DFT results

formula	space group	system	method	result
Cd₂HgSe₃	Cc, #9	V_Hg defect	the study of a defect in DD-RSH-CAM (with r²SCAN+rVV10's lattice and size correction)	DD-RSH-CAM donor transition level below the conduction band minimum 0.69 eV; DD-RSH-CAM acceptor ionisation energy of the defect, measured from the valence band edge 0.74 eV; depth of the deepest CTL from the closest band edge (DD-RSH-CAM functional) 0.58 eV
CaCd5As2Cl6	P-3m1	Cl vacancy	the study of a defect in DD-RSH-CAM (on r²SCAN+rVV10's structures)	DD-RSH-CAM donor transition level below the conduction band minimum 0.93 eV; DD-RSH-CAM acceptor ionisation energy of the defect, measured from the valence band edge 2.75 eV; ΔE between deepest V_anion level and nearest band edge (DD-RSH-CAM) 0.93 eV